First-principles data

When Rb2KNbOF5 (space group I4mm, No. 107) is calculated with DFT-r2SCAN, the shortest Nb–O distance is 1.78 Å, the shortest Nb–F distance is 2.07 Å, the shortest K–F distance is 2.51 Å and the shortest Rb–F distance is 3.03 Å.
We ran DFT-r2SCAN on Ti3Cu2Zn3 (space group Immm, No. 71) and found that its shortest Cu–Zn distance is 2.52 Å, its shortest Ti–Cu distance is 2.60 Å, its shortest Ti–Zn distance is 2.76 Å and its nearest-neighbour Ti–Ti distance is 2.80 Å.
When NH4AuI3 (space group P-1, No. 2) is calculated with r²SCAN+rVV10, the shortest N–H distance is 1.02 Å, the shortest H–I distance is 2.60 Å and the shortest Au–I distance is 2.64 Å.
When GdBiO2I2 (space group P4mm) is calculated with r²SCAN+rVV10, the shortest Gd–O distance is 2.29 Å, the shortest Bi–O distance is 2.33 Å, the shortest Gd–I distance is 3.36 Å and the shortest Bi–I distance is 3.38 Å.
We ran DFT-r2SCAN on Sc8Ag2Sn (space group C2/m) and found that its shortest Sc–Ag distance is 2.77 Å and its shortest Sc–Sn distance is 3.03 Å.
We ran r²SCAN+rVV10 on TiCuBi (space group Pmma, No. 51) and found that its nearest-neighbour Cu–Cu distance is 2.39 Å, its shortest Ti–Cu distance is 2.63 Å and its shortest Cu–Bi distance is 2.67 Å.
We ran DFT-r2SCAN on Cu3Au2Zn2 (space group C2/m, No. 12) and found that its shortest Cu–Zn distance is 2.47 Å and its shortest Cu–Au distance is 2.71 Å.
We ran r²SCAN+rVV10 on Ca4PBr5 (space group C2/m, No. 12) and found that its shortest Ca–P distance is 2.81 Å and its shortest Ca–Br distance is 2.87 Å.